[r²SCAN with spin–orbit coupling] Ba2NBr (R-3m), holes (remark: The undoped crystal's own electrons and holes change the coefficient by 10 μV/K or more up to 10¹⁸ per cm³ at 900 K, and the second set's often at heavier doping and lower temperature too. Those values hang on the gap, and on giving electrons and holes the same relaxation time. r2SCAN usually makes a gap too narrow. HSE06 gives these bands a gap of 1.90 eV): Seebeck coefficient at 600 K and a carrier concentration of 1e+18 cm⁻³ = 771 μV/K, Seebeck coefficient at 600 K and a carrier concentration of 1e+19 cm⁻³ = 573 μV/K, Seebeck coefficient at 600 K and a carrier concentration of 1e+20 cm⁻³ = 375 μV/K, Seebeck coefficient at 600 K and a carrier concentration of 1e+21 cm⁻³ = 183 μV/K
[DFT-PBEsol] BaCaW2O8 (No. 119) (remark: doubtful): directional harmonic mean hole mass ⟨1/mh*⟩⁻¹ = 2.200 m₀
[r²SCAN+rVV10] AlGaN2 (010) [wurtzite (10-10)] covered by Ni3Sn4 (100): shortest interatomic distance across the interface = 1.90 Å
[HSE06 with spin–orbit coupling] BiAsSe3 (No. 160), p-type carriers: Seebeck coefficient at 900 K and a carrier concentration of 1e+19 cm⁻³ = 357 μV/K, Seebeck coefficient at 900 K and a carrier concentration of 1e+20 cm⁻³ = 295 μV/K, Seebeck coefficient at 900 K and a carrier concentration of 1e+21 cm⁻³ = 126 μV/K
[DFT-r2SCAN] Sc5Ni4Ir (No. 123): first-neighbor distance r(Sc–Ni) = 2.73 Å, first-neighbor distance r(Sc–Ir) = 2.77 Å
[r²SCAN with spin–orbit coupling] TaP (No. 109), conduction electrons (remark: The undoped crystal's own electrons and holes change the coefficient by 10 μV/K or more up to 10²⁰ per cm³ at 300 K, up to 10²⁰ at 600 K and up to 10²¹ at 900 K, and the second set's often at heavier doping and lower temperature too. Those values hang on the overlap, and on giving electrons and holes the same relaxation time. r2SCAN can close a real gap. HSE06 gives these bands no gap): peak τ-scaled power factor σS²/τ at 600 K under the constraint abs(S) ≥ 100 μV K⁻¹ = 78 ×10¹⁰ W/(m K² s)
[rigid-ion Morse (force field)] Mg2SiO4 (0 1 0) (No. 70), 9.3 Å thick: surface energy σ = 0.97 J/m^2
[r²SCAN+rVV10] In4Se3S2 (No. 12): plasma frequency along the a axis = 3.60 eV, ωp,b = 4.68 eV, ωp (E ∥ c) = 2.93 eV, largest plasma energy ħω_p along any direction = 4.68 eV